Simulation summary

With r2SCAN, we obtain for an O6 Th1 Ti2(31-1) slab [#15] (top layer 2 O, then O) an outward shift δz of outer O atoms with respect to mid-slab of 0.00 Å.

Calculations on a (110) slab of awaruite (FeNi$_3$) (top layer half a plane of Ni, then FeNi) with r2SCAN yield an outward shift δz of outer Ni atoms with respect to mid-slab of -0.14 Å.

Calculations on a D022 NbPd$_3$(112) slab [#139] (top layer NbPd$_3$, then NbPd$_3$) with r2SCAN yield an outward shift δz of outer Pd atoms with respect to mid-slab of 0.01 Å and an outward shift δz of outer Nb atoms with respect to mid-slab of -0.18 Å.

With r2SCAN, we obtain for a half-Heusler YPtSb(100) slab (top layer half a plane of Pt, then YSb) an outward shift δz of outer Pt atoms with respect to mid-slab of -0.57 Å.

With r2SCAN, we obtain for a C5 Nb5 Zr1(010) slab [#12] (top layer C5 Nb5 Zr1, then C5 Nb5 Zr1) an outward shift δz of outer Zr atoms with respect to mid-slab of -0.02 Å and an outward shift δz of outer Nb atoms with respect to mid-slab of -0.17 Å.

With r2SCAN, we obtain for a Bi2 O2 Te1(101) slab [#139] (top layer half a plane of Te, then O) an outward shift δz of outer Te atoms with respect to mid-slab of 0.10 Å.

Calculations on a wurtzite-stannite Cu$_2$MnSiSe$_4$(010) slab (top layer 2 Se, then 2 Cu) with r2SCAN yield an outward shift δz of outer Se atoms with respect to mid-slab of 0.08 Å.

With r2SCAN, we obtain for a K1 O4 Re1(001) slab [#88] (top layer 2 O, then KRe) an outward shift δz of outer O atoms with respect to mid-slab of -0.06 Å.

Calculations on a Fe3 Ni2(015) slab [#71] (top layer Fe3 Ni2, then Fe3 Ni2) with r2SCAN yield an outward shift δz of outer Ni atoms with respect to mid-slab of -0.14 Å.

Calculations on a Co2 Ga1 Y6(011) slab [#71] (top layer half a plane of Ga, then Y) with r2SCAN yield an outward shift δz of outer Ga atoms with respect to mid-slab of -0.62 Å.

Calculations on the (10-1) surface of GaP2O6F [C2/c] (ending in PO over GaO4F) with r2SCAN yield an outward shift δz of outer P atoms with respect to mid-slab of -0.85 Å and an outward shift δz of outer O atoms with respect to mid-slab of 0.74 Å.

Calculations on an Al3 Hf5 N1(10-11) slab [#193] (top layer half a plane of HfAl, then HfAl and Hf) with r2SCAN yield an outward shift δz of outer Hf atoms with respect to mid-slab of -0.38 Å and an outward shift δz of outer Al atoms with respect to mid-slab of -0.12 Å.

Calculations on a F2 N1 P1(010) slab [#36] (top layer 2 F, then P) with r2SCAN+rVV10 yield an outward shift δz of outer F atoms with respect to mid-slab of -0.02 Å.

Calculations on a Cs1 H3 Mg1(01-12) slab [#166] (top layer half a plane of H, then Cs) with r2SCAN yield an outward shift δz of outer H atoms with respect to mid-slab of -0.18 Å.

Calculations on a Nd1 Rh2 Si2(101) slab [#139] (top layer half a plane of Nd, then Rh) with r2SCAN yield an outward shift δz of outer Nd atoms with respect to mid-slab of -0.18 Å.

Calculations on the (001) facet of KNiGa2(PO4)3·2H2O [C2/c, no. 15] (O termination above half a plane of H and OH) with r2SCAN+U yield an outward shift δz of outer O atoms with respect to mid-slab of 0.69 Å.

Calculations on a Cr1 Cu1 F7 Na2(110) slab [#62] (top layer half a plane of F, then F, F, 2 F, 2 F, Na$_4$Cu$_2$Cr$_2$, 2 F, 2 F, F, F and 2 F) with r2SCAN+U yield an outward shift δz of outer F atoms with respect to mid-slab of 0.03 Å.

With r2SCAN, we obtain for a cubic perovskite SrSiO$_3$(211) slab (top layer half a plane of O, then SrSiO) an outward shift δz of outer O atoms with respect to mid-slab of 0.28 Å.

With r2SCAN, we obtain for the (10-1) surface of PdAu2F8 [P21/c] (ending in F over AuF2 (out of AuF3), F (out of AuF3) and Pd) an outward shift δz of outer F atoms with respect to mid-slab of 0.10 Å.

With r2SCAN, we obtain for an Ag1 S3 Ta1(021) slab [#63] (top layer half a plane of Ag, then S) an outward shift δz of outer Ag atoms with respect to mid-slab of -1.27 Å.

With r2SCAN, we obtain for an O7 P1 V1 Zn2(010) slab [#8] (top layer Zn, then O) an outward shift δz of outer Zn atoms with respect to mid-slab of -0.35 Å.

Calculations on a Ba1 Bi2 O4(100) slab [#12] (top layer Bi, then O) with r2SCAN+rVV10 yield an outward shift δz of outer Bi atoms with respect to mid-slab of 0.01 Å.

With r2SCAN, we obtain for the (100) surface of Fe5Al6 [Immm] (ending in Fe5Al6 over Fe5Al6) an outward shift δz of outer Al atoms with respect to mid-slab of 0.12 Å.

Calculations on the (100) surface of MgCd3Te4 [P-43m] (ending in half a plane of Cd over 2 Te) with r2SCAN+rVV10 yield an outward shift δz of outer Cd atoms with respect to mid-slab of -1.52 Å.

Calculations on an In2 Mn1 Ni1 O6(010) slab [#14] (top layer O, then O and InO) with r2SCAN+U yield an outward shift δz of outer O atoms with respect to mid-slab of -0.14 Å.